DFT results

Task: estimate the r2SCAN result for the Zr-Nb-Al compound Zr2NbAl9 (C2/m).
Answer: unit-cell volume 403.8 Å³, number of formula units Z 2 and volume per atom 16.82 Å³

Task: estimate the SevenNet-l3i5 (machine-learned potential) result for Ge1 Ru1 Si3 W1 (P4mm).
Answer: volume of the unit cell 83.27 Å³ and number of formula units Z 1

Task: estimate the LDA result for EuIr2Si2 (europium iridium silicide) (I4/mmm).
Answer: cell volume V 163.2 Å³ and number of formula units Z 2

Task: estimate the PBE result for Be2BC (R-3m).
Answer: volume of the unit cell (hexagonal axes) 161.0 Å³, number of formula units Z 6 and volume per atom 6.710 Å³

Q: What does r2SCAN give for Nb5Cu4Si4 (I4/m)?
A: The volume of the unit cell is 372.1 Å³ and the number of formula units Z is 2.

Task: estimate the rVV10 result for Br1 Cu2 I1 (P42cm).
Answer: unit cell volume 219.7 Å³ and number of formula units Z 2

Task: estimate the PET-OMAD-S (machine-learned potential) result for LiTlGe (lithium thallium germanide) (F-43m).
Answer: volume of the conventional unit cell 264.3 Å³, number of atoms in the cell 12 and volume per atom 22.02 Å³

Task: estimate the HSE06+D3 result for CdI2 (cadmium iodide) (R-3m).
Answer: volume of the conventional unit cell (hexagonal axes) 1542 Å³ and number of atoms in the cell 45

Task: estimate the PBEsol result for Ca2 F2 Se1 (I4/mmm).
Answer: unit-cell volume 171.8 Å³ and number of atoms in the cell 10

Task: estimate the r2SCAN result for rhombohedral AsI3 (R-3).
Answer: volume of the conventional unit cell (hexagonal axes, 24 atoms) 1025 Å³

Q: What does r2SCAN give for Ca1 F1 H1 O1 (Pmn21)?
A: The unit-cell volume (8 atoms) is 97.07 Å³ and the volume per atom is 12.13 Å³.

Q: What does r2SCAN give for C6 Ca3 P2 (P-3m1)?
A: The unit cell volume (Z = 1) is 179.0 Å³.

Q: What does MS-B86bl give for the Ti-Cd compound Ti2Cd (C2/m)?
A: The cell volume is 109.2 Å³ and the number of atoms in the cell is 6.

Q: What does HSE06 give for Fe2GaB2 (iron gallium boride) (P2/m)?
A: The conventional cell volume is 46.17 Å³ and the number of atoms in the cell is 5.

Q: What does PBEsol+D3 give for LiAuH2 (lithium gold hydride) (R-3m)?
A: The volume of the unit cell (hexagonal axes, 12 atoms) is 113.5 Å³ and the volume per atom is 9.460 Å³.

Task: estimate the r2SCAN result for Ba3RuO6 (P21/c).
Answer: volume of the unit cell 333.8 Å³, number of atoms in the cell 20 and volume per atom 16.69 Å³

Task: estimate the PBEsol result for YO2 (yttrium oxide) (P-1).
Answer: unit cell volume (9 atoms) 118.5 Å³ and volume per atom 13.17 Å³

Task: estimate the r2SCAN result for K2AuHgC8 (potassium gold mercury carbide) (P-6m2).
Answer: volume of the conventional unit cell 208.4 Å³ and number of formula units Z 1

Q: What does PET-OMat-S (machine-learned potential) give for As3 Cd3 S2 Sc3 Se1 (Cm)?
A: The unit cell volume (24 atoms) is 675.3 Å³ and the volume per atom is 28.14 Å³.

Q: What does r2SCAN give for the Li-Cu-Al compound LiCu4Al (F-43m)?
A: The conventional cell volume (Z = 4) is 312.0 Å³.

Q: What does rev-vdW-DF2 give for WSn2PtTe8 (P3m1)?
A: The conventional cell volume (12 atoms) is 340.5 Å³.

Q: What does PBE+D3(BJ) give for Cd2 S1 Te1 (P3m1)?
A: The cell volume is 119.1 Å³ and the number of formula units Z is 1.

Q: What does PBEsol give for the Ni-Cu-In compound Ni2CuIn (F-43m)?
A: The unit cell volume (Z = 4) is 205.6 Å³ and the volume per atom is 12.85 Å³.

Q: What does PBEsol give for Mo5CuAl2 (P-4m2)?
A: The unit cell volume is 117.6 Å³ and the number of formula units Z is 1.